cubic ScAgCuCd [F-43m, #216] | GGA-PBEsol | volume of the conventional unit cell (16 atoms): 272.8 Å³ | volume per atom: 17.05 Å³
PbF2 [P63/mmc] | r²SCAN | unit cell volume: 89.22 Å³ | number of atoms in the cell: 6
cubic Ga4Sb3P [P-43m, #215] | LDA | cell volume: 203.4 Å³ | number of formula units Z: 1
orthorhombic TaMo3 [Immm, #71] | GGA-PBEsol | cell volume V (Z = 2): 126.4 Å³ | volume per atom: 15.80 Å³
tetragonal ordered In0.625Sc0.375N [P-4, #81] | SevenNet-l3i5 (machine-learned potential) | cell volume V: 248.0 Å³ | number of atoms in the cell: 16
orthorhombic KCrOsO6 [Imma, #74] | r²SCAN+rVV10 | conventional cell volume: 484.2 Å³ | number of formula units Z: 4
HfTe2 [P63mc] | optPBE-vdW | volume of the conventional unit cell (6 atoms): 195.3 Å³
orthorhombic NaAcTi2O6 [Imm2, #44] | r²SCAN | unit cell volume: 238.2 Å³ | number of formula units Z: 2 | volume per atom: 11.91 Å³
monoclinic CsAg3Te2 [C2/m, #12] | r²SCAN+rVV10 | unit cell volume: 705.1 Å³ | number of formula units Z: 4
rhombohedral YAlSe3 [R3m, #160] | rVV10 | unit cell volume (hexagonal axes): 380.9 Å³ | number of formula units Z: 3 | volume per atom: 25.39 Å³
monoclinic MnPO3 [C2/m, #12] | rev-vdW-DF2 | unit cell volume (20 atoms): 236.0 Å³
NbNBr [Cmmm] | GGA-PBE | unit cell volume: 210.1 Å³ | number of formula units Z: 4 | volume per atom: 17.51 Å³
tetragonal Sc6AlSn [P4/mmm, #123] | optB88-vdW | unit cell volume: 174.6 Å³ | number of formula units Z: 1
Ni3Al4 [C2/m] | EAM (force field) | unit cell volume: 194.6 Å³ | number of atoms in the cell: 14
tetragonal BaNb2O6 [P4/mmm, #123] | r²SCAN | cell volume V (Z = 1): 127.7 Å³
orthorhombic YRe2GeC [Cmcm, #63] | PW91 | unit cell volume (20 atoms): 327.5 Å³